WMo3Te2S6 [P-6m2], at 300 K; r2SCAN+rVV10; phonon frequency at which cumulative κ_lat reaches 50% of the total: 99 1/cm; phonon frequency at which cumulative κ_lat reaches 90% of the total: 149 1/cm
MgMn₂O₄ [I4₁/a, tetragonal], 600 K; r2SCAN+U; phonon frequency at which cumulative κ_lat reaches 50% of the total: 86 1/cm; phonon frequency at which cumulative κ_lat reaches 90% of the total: 224 1/cm